Computed values

CsMgBr3 (P6_3/mmc, hexagonal) by PBE+D3 -> volume of the unit cell 336.7 Å³, number of atoms in the cell 10, volume per atom 33.67 Å³